compound  space group  method  result
Hf₂MnFe₅B₂  P4/mbm, no. 127  r2SCAN meta-GGA  EFG V_zz (Hf) -7.21 ×10²¹ V/m²; hafnium electric field gradient (EFG) asymmetry parameter 0.32; unsigned quadrupole coupling constant (QCC) of Hf 587 MHz; highest Hf NQR frequency 125 MHz; EFG V_zz (Mn) -1.78 ×10²¹ V/m²; manganese electric field gradient (EFG) asymmetry parameter 0.00
Nb₂Fe₃Zn  P6₃/mmc, no. 194  r2SCAN meta-GGA  EFG V_zz (Nb) 0.69 ×10²¹ V/m²; niobium electric field gradient (EFG) asymmetry parameter 0.00; unsigned quadrupole coupling constant (QCC) of Nb 5.35 MHz; highest Nb NQR frequency 0.891 MHz; EFG V_zz (Fe) -4.39 ×10²¹ V/m²; iron electric field gradient (EFG) asymmetry parameter 0.28
LaIr₂Si₂N  I4/mmm, no. 139  r2SCAN meta-GGA  EFG V_zz (La) -8.02 ×10²¹ V/m²; lanthanum electric field gradient (EFG) asymmetry parameter 0.00; unsigned quadrupole coupling constant (QCC) of La 40.0 MHz; highest La NQR frequency 8.56 MHz; EFG V_zz (Si) -0.68 ×10²¹ V/m²; silicon electric field gradient (EFG) asymmetry parameter 0.00
La₂TiRh₄Ge₃  P4̄m2, no. 115  r2SCAN meta-GGA  EFG V_zz (La) 4.55 ×10²¹ V/m²; lanthanum electric field gradient (EFG) asymmetry parameter 0.86; unsigned quadrupole coupling constant (QCC) of La 22.7 MHz; highest La NQR frequency 4.47 MHz; EFG V_zz (Ti) 2.36 ×10²¹ V/m²; titanium electric field gradient (EFG) asymmetry parameter 0.00
RbZnSbBr6  P312  r2SCAN+rVV10  EFG V_zz (Br) -21.0 ×10²¹ V/m²; bromine electric field gradient (EFG) asymmetry parameter 0.71; unsigned quadrupole coupling constant (QCC) of Br 157 MHz; highest Br NQR frequency 84.9 MHz
CrTi₂V₃(PO₄)₆  P1, no. 1  r2SCAN+U  EFG V_zz (Cr) 1.10 ×10²¹ V/m²; chromium electric field gradient (EFG) asymmetry parameter 0.75; unsigned quadrupole coupling constant (QCC) of Cr 3.99 MHz; highest Cr NQR frequency 2.17 MHz
EuMnI₄  P2/m, no. 10  r2SCAN+U+rVV10  EFG V_zz (Eu) -4.45 ×10²¹ V/m²; europium electric field gradient (EFG) asymmetry parameter 0.08; unsigned quadrupole coupling constant (QCC) of Eu 97.2 MHz; highest Eu NQR frequency 29.1 MHz; EFG V_zz (Mn) 0.62 ×10²¹ V/m²; manganese electric field gradient (EFG) asymmetry parameter 0.61
CeMgN₂  Pnma, no. 62  r2SCAN meta-GGA  EFG V_zz (Ce) -11.0 ×10²¹ V/m²; cerium electric field gradient (EFG) asymmetry parameter 0.23; EFG V_zz (Mg) -1.03 ×10²¹ V/m²; magnesium electric field gradient (EFG) asymmetry parameter 0.56; unsigned quadrupole coupling constant (QCC) of Mg 4.97 MHz; highest Mg NQR frequency 1.41 MHz
Sr2RhIrZn6  R-3m  r2SCAN meta-GGA  EFG V_zz (Sr) 0.06 ×10²¹ V/m²; unsigned quadrupole coupling constant (QCC) of Sr 0.417 MHz; highest Sr NQR frequency 0.070 MHz; EFG V_zz (Rh) 2.12 ×10²¹ V/m²; rhodium electric field gradient (EFG) asymmetry parameter 0.00
KC₈  Fddd, no. 70  r2SCAN meta-GGA  EFG V_zz (K) -3.03 ×10²¹ V/m²; potassium electric field gradient (EFG) asymmetry parameter 0.04; unsigned quadrupole coupling constant (QCC) of K 4.42 MHz; highest K NQR frequency 2.21 MHz
BaAg2SiO4  I222  r2SCAN meta-GGA  EFG V_zz (Si) -0.142 ×10²¹ V/m²; silicon electric field gradient (EFG) asymmetry parameter 0.26; EFG V_zz (O) -4.76 ×10²¹ V/m²; oxygen electric field gradient (EFG) asymmetry parameter 0.42; unsigned quadrupole coupling constant (QCC) of O 2.95 MHz; highest O NQR frequency 0.856 MHz
BaNbRuAs₂  I4̄m2, no. 119  r2SCAN meta-GGA  EFG V_zz (Ba) -9.44 ×10²¹ V/m²; barium electric field gradient (EFG) asymmetry parameter 0.00; unsigned quadrupole coupling constant (QCC) of Ba 53.9 MHz; highest Ba NQR frequency 26.9 MHz; EFG V_zz (Nb) 7.93 ×10²¹ V/m²; niobium electric field gradient (EFG) asymmetry parameter 0.00
Mn₃Cr₂Nb(PO₄)₆  P1, no. 1  r2SCAN+U  EFG V_zz (Nb) 1.08 ×10²¹ V/m²; niobium electric field gradient (EFG) asymmetry parameter 0.68; unsigned quadrupole coupling constant (QCC) of Nb 8.39 MHz; highest Nb NQR frequency 1.34 MHz
YAl₄  Imma, no. 74  r2SCAN meta-GGA  EFG V_zz (Y) -1.54 ×10²¹ V/m²; yttrium electric field gradient (EFG) asymmetry parameter 0.12
HgTcO₄F  C2/m, no. 12  r2SCAN+rVV10  EFG V_zz (Tc) 3.25 ×10²¹ V/m²; unsigned quadrupole coupling constant (QCC) of Tc 10.2 MHz; highest Tc NQR frequency 1.68 MHz; EFG V_zz (F) 10.9 ×10²¹ V/m²; fluorine electric field gradient (EFG) asymmetry parameter 0.71
Na₂FeInO₄  P2/m, no. 10  r2SCAN+U  EFG V_zz (Fe) 2.30 ×10²¹ V/m²; iron electric field gradient (EFG) asymmetry parameter 0.14; EFG V_zz (In) 5.31 ×10²¹ V/m²; indium electric field gradient (EFG) asymmetry parameter 0.31; unsigned quadrupole coupling constant (QCC) of In 99.2 MHz; highest In NQR frequency 16.4 MHz
Na₂UHfN₄  P2/m, no. 10  r2SCAN meta-GGA  EFG V_zz (U) 66.2 ×10²¹ V/m²; uranium electric field gradient (EFG) asymmetry parameter 0.38; EFG V_zz (Hf) 18.3 ×10²¹ V/m²; hafnium electric field gradient (EFG) asymmetry parameter 0.72; unsigned quadrupole coupling constant (QCC) of Hf 1495 MHz; highest Hf NQR frequency 303 MHz
SrNiPdSn₂  I4̄m2, no. 119  r2SCAN meta-GGA  EFG V_zz (Sn) 12.0 ×10²¹ V/m²; tin electric field gradient (EFG) asymmetry parameter 0.16
InSnICl₂  P1, no. 1  r2SCAN+rVV10  EFG V_zz (In) -5.17 ×10²¹ V/m²; indium electric field gradient (EFG) asymmetry parameter 0.41; unsigned quadrupole coupling constant (QCC) of In 96.6 MHz; highest In NQR frequency 15.9 MHz; EFG V_zz (Sn) -13.3 ×10²¹ V/m²; tin electric field gradient (EFG) asymmetry parameter 0.26
YSc₄As₅  Immm, no. 71  r2SCAN meta-GGA  EFG V_zz (Y) -2.55 ×10²¹ V/m²; yttrium electric field gradient (EFG) asymmetry parameter 0.04
HfTi₄Cu  P4/mmm, no. 123  r2SCAN meta-GGA  EFG V_zz (Hf) -13.9 ×10²¹ V/m²; hafnium electric field gradient (EFG) asymmetry parameter 0.00; unsigned quadrupole coupling constant (QCC) of Hf 1134 MHz; highest Hf NQR frequency 243 MHz; EFG V_zz (Cu) -4.05 ×10²¹ V/m²; copper electric field gradient (EFG) asymmetry parameter 0.00
RbCr₂SnO₈  C2/m, no. 12  r2SCAN+U  EFG V_zz (Rb) -5.17 ×10²¹ V/m²; rubidium electric field gradient (EFG) asymmetry parameter 0.17; unsigned quadrupole coupling constant (QCC) of Rb 16.7 MHz; highest Rb NQR frequency 8.39 MHz; EFG V_zz (Cr) 4.77 ×10²¹ V/m²; chromium electric field gradient (EFG) asymmetry parameter 0.37
Mg₃Pt₂Zn  Pnma, no. 62  r2SCAN meta-GGA  EFG V_zz (Zn) -5.03 ×10²¹ V/m²; zinc electric field gradient (EFG) asymmetry parameter 0.64; unsigned quadrupole coupling constant (QCC) of Zn 14.8 MHz; highest Zn NQR frequency 4.17 MHz
YAg₂Al₂  I4/mmm, no. 139  r2SCAN meta-GGA  EFG V_zz (Y) 4.38 ×10²¹ V/m²; yttrium electric field gradient (EFG) asymmetry parameter 0.00; EFG V_zz (Ag) -1.09 ×10²¹ V/m²; silver electric field gradient (EFG) asymmetry parameter 0.00; EFG V_zz (Al) -0.79 ×10²¹ V/m²; aluminum electric field gradient (EFG) asymmetry parameter 0.00
Rb2BeF4  Pnma  r2SCAN meta-GGA  EFG V_zz (Be) 0.048 ×10²¹ V/m²; beryllium electric field gradient (EFG) asymmetry parameter 0.98; unsigned quadrupole coupling constant (QCC) of Be 0.062 MHz; highest Be NQR frequency 0.035 MHz
BaGeTeO₆  P312, no. 149  r2SCAN meta-GGA  EFG V_zz (Ba) -15.2 ×10²¹ V/m²; barium electric field gradient (EFG) asymmetry parameter 0.00; unsigned quadrupole coupling constant (QCC) of Ba 86.8 MHz; highest Ba NQR frequency 43.4 MHz; EFG V_zz (Ge) 0.84 ×10²¹ V/m²; germanium electric field gradient (EFG) asymmetry parameter 0.00
Zr₆CoRh₂  Amm2, no. 38  r2SCAN meta-GGA  EFG V_zz (Co) 4.64 ×10²¹ V/m²; cobalt electric field gradient (EFG) asymmetry parameter 0.82; unsigned quadrupole coupling constant (QCC) of Co 47.1 MHz; highest Co NQR frequency 9.36 MHz; EFG V_zz (Rh) -14.0 ×10²¹ V/m²; rhodium electric field gradient (EFG) asymmetry parameter 0.78
MoAgZn₂  P4/mmm, no. 123  r2SCAN meta-GGA  EFG V_zz (Mo) 1.11 ×10²¹ V/m²; molybdenum electric field gradient (EFG) asymmetry parameter 0.00; unsigned quadrupole coupling constant (QCC) of Mo 0.588 MHz; highest Mo NQR frequency 0.177 MHz; EFG V_zz (Ag) 3.56 ×10²¹ V/m²; silver electric field gradient (EFG) asymmetry parameter 0.00
Fe₄Co₂SnSi  P4̄m2, no. 115  r2SCAN meta-GGA  EFG V_zz (Si) 0.16 ×10²¹ V/m²; silicon electric field gradient (EFG) asymmetry parameter 0.00
Ag(PF₆)₂  P1̄, no. 2  r2SCAN+rVV10  EFG V_zz (Ag) -21.8 ×10²¹ V/m²; silver electric field gradient (EFG) asymmetry parameter 0.19; EFG V_zz (P) -1.76 ×10²¹ V/m²; phosphorus electric field gradient (EFG) asymmetry parameter 0.97
LaNiCu₁₁  C2/m, no. 12  r2SCAN meta-GGA  EFG V_zz (La) -1.03 ×10²¹ V/m²; lanthanum electric field gradient (EFG) asymmetry parameter 0.66; unsigned quadrupole coupling constant (QCC) of La 5.14 MHz; highest La NQR frequency 1.05 MHz; EFG V_zz (Ni) 4.18 ×10²¹ V/m²; nickel electric field gradient (EFG) asymmetry parameter 0.45
LaY₉In₂  P4/mmm, no. 123  r2SCAN meta-GGA  EFG V_zz (La) 4.53 ×10²¹ V/m²; lanthanum electric field gradient (EFG) asymmetry parameter 0.00; unsigned quadrupole coupling constant (QCC) of La 22.5 MHz; highest La NQR frequency 4.83 MHz; EFG V_zz (In) 1.53 ×10²¹ V/m²; indium electric field gradient (EFG) asymmetry parameter 0.00